r2SCAN+U gives rhombohedral Ba2ScWO6 (space group R-3m) a crystal density of 7.22 g/cm^3 and an energy relative to competing phases of 14 meV per atom.